Calculated properties

formula	space group	case	functional	result
TaRh2Pd	P4/mmm	-	DFT (r2SCAN)	Ta 5d PDOS at E_F (states/eV/Ta atom) 0.18; Rh 4d PDOS at E_F (states/eV/Rh atom) 1.09; Pd 4d PDOS at E_F (states/eV/Pd atom) 0.70
In6HfSc	P4/mmm	-	DFT (r2SCAN)	bare Drude plasma energy 5.40 eV; lowest unscreened intraband plasma energy over electric-field directions 5.32 eV; lowest plasmon energy 12.43 eV; quasi-static Q_LSPR (−ε_1/ε_2) at 633 nm 0.29; solar absorptance α_s (opaque) 32 %; visible light transmittance of a 10 nm film 18 %
ZrPS	Immm	-	DFT (r2SCAN)	density of states at the Fermi level 0.17 per eV per atom
AuAgY2O4	P-6m2	at 600 K	DFT (r2SCAN)	intragranular κ_lat along the a axis (grain size 100 nm) 3.8 W/m-K; single-grain lattice thermal conductivity κ_l (b axis, 100 nm grain) 3.8 W/m-K; intragranular κ_lat along the c axis (grain size 100 nm) 4.6 W/m-K
Au2PdMn	I-4m2	-	DFT (r2SCAN)	magnitude of the Mn spin magnetic moment with spin-orbit coupling 4.27 μB; total spin moment (SOC included) 4.50 μB per formula unit
Tm4O7BCl	P21/c	Eu_Tm center, site 4e at 0.32 0.61 0.78, in the growth that favours it most	r2SCAN with HSE06 band edges	energy of formation for net charge +2 with the electron chemical potential at the VBM 0.35 eV; energy of formation for net charge +1 with the electron chemical potential at the VBM -0.54 eV; energy of formation for net charge 0 with the electron chemical potential at the VBM 0.13 eV; energy of formation for net charge -1 with the electron chemical potential at the VBM 3.74 eV; energy of formation for net charge -2 with the electron chemical potential at the VBM 9.90 eV
NiCoV2	P4/mmm	-	DFT (r2SCAN)	wavelength of the dip in reflectivity 430 nm; reflectance at the local minimum of the reflection spectrum 58 %
PbSnAs2O8	C2/m	-	r2SCAN shifted to the HSE06 gap	photon energy at which the direct absorption coefficient reaches 1 μm⁻¹ 4.99 eV; theoretical onset energy in excess of the band gap E_g 0.55 eV; photon energy at which the direct absorption coefficient reaches 10 μm⁻¹ 5.45 eV; direct absorption coefficient at 589 nm 0.00 per μm; ideal PCE at 0.5 μm absorber thickness (direct transitions only) 0.0 %
Cs6AgAu2I3	C2/m	-	r2SCAN+rVV10	average volume of cesium atoms by Bader partitioning 42.2 Å³; average volume of silver atoms by Bader partitioning 55.8 Å³; average volume of gold atoms by Bader partitioning 53.2 Å³; average volume of iodine atoms by Bader partitioning 63.3 Å³
Mg6SiO8	Fm-3m	-	hybrid DFT (HSE06)	ε_∞ 2.84; refractive index 1.69; birefringence 0.000; reflectance in the transparent region below the gap 0.065; high-frequency polarizability α_∞ 13.0 Å³ per formula unit
V0.75Ti2.25O5	P-1	random alloy	hybrid DFT (HSE06)	theoretical energy band gap 0.59 eV
C13H21BrN2O	P-1	-	r2SCAN+rVV10	average QTAIM charge of C 0.19 e; average QTAIM charge of H 0.10 e; average QTAIM charge of O -1.22 e; average QTAIM charge of N -1.33 e; average QTAIM charge of Br -0.75 e
NbSeSCl2	P-1	-	r2SCAN+rVV10	zz component of the S electric-field-gradient tensor in its principal axis system 18.5 ×10²¹ V/m²; sulfur electric field gradient (EFG) asymmetry parameter 0.15; abs(C_Q) for S 31.0 MHz; position of the highest-frequency peak in the sulfur NQR spectrum 15.6 MHz
Zr2Ti3Ge4	P21/c	at 2 GPa	DFT (r2SCAN)	theoretical energy band gap 0.00 eV
cubic Rb2O (100)/kesterite Cu2ZnSnS4 (100) interface	-	-	r2SCAN+rVV10 with HSE06 band edges	VBM of Rb2O relative to Cu2ZnSnS4 0.00401 eV; CBM of Rb2O relative to Cu2ZnSnS4 1.42 eV
SnLi3Ge2	Cmcm	-	r2SCAN+rVV10	crystal density 4.25 g cm⁻³; E_compound − E_competing phases 73 meV atom⁻¹; atomization energy per atom 2.98 eV/atom; total DOS at the Fermi energy 0.22 per eV per atom